| compound | symmetry | case | theory | remark | result |
|---|---|---|---|---|---|
| Cd4SeS3 | Pmn21 | Fe on Cd's site, site 4b at 0.24 0.66 0.98 | r2SCAN+rVV10 with HSE06 band edges | - | charge-state transition level (0/+) referenced to the VBM 1.08 eV; donor ionization energy (0/+) 0.96 eV |
| Ag3VSe3S | R3m, #160 | F_S center | r2SCAN+rVV10 with HSE06 band edges | - | charge-state transition level (0/+) referenced to the VBM 0.10 eV; donor ionization energy (0/+) 1.45 eV; acceptor ionization energy (-/0) 1.41 eV; charge-state transition level (-/0) under the CBM 0.14 eV |
| Mg2GeSe4 | Pnma | Mg vacancy, site 4c at 0.23 0.25 0.5 | DFT-HSE06 | further charges may be stable | charge-state transition level (0/2+) referenced to the VBM 0.34 eV; charge-state transition level (0/2+) under the CBM 2.08 eV; charge-state transition level (2-/0) referenced to the VBM 0.93 eV; charge-state transition level (2-/0) under the CBM 1.50 eV |
| Ba2SrO3 | Immm, #71 | Li_Sr center | DD-RSH-CAM | - | charge-state transition level (0/+) referenced to the VBM 1.28 eV; donor ionization energy (0/+) 3.61 eV; acceptor ionization energy (-/0) 1.51 eV; charge-state transition level (-/0) under the CBM 3.39 eV |
| bixbyite In2O3 | Ia-3, #206 | Si_In–Si_In complex | PBE0 | - | charge-state transition level (2+/3+) referenced to the VBM 0.66 eV |
| Hf7TiO16 | P1, #1 | Nb_Hf center, 1a (0.48, 0.48, 0.5) | DFT-HSE06 | - | charge-state transition level (0/+) referenced to the VBM 3.89 eV; donor ionization energy (0/+) 0.85 eV |
| β-Sr2SiO4 | P2_1/c, #14 | Fe_Sr center, Wyck. 4e, frac. coords [0.31, 0.16, 0.08] | DFT-HSE06 | - | charge-state transition level (2-/-) referenced to the VBM 5.92 eV; charge-state transition level (2-/-) under the CBM 0.42 eV |
| SrMg2As2 | P-3m1, #164 | Al_Mg center | r2SCAN+rVV10 with HSE06 band edges | further charges may be stable | charge-state transition level (0/+) referenced to the VBM 1.92 eV; donor ionization energy (0/+) 0.03 eV |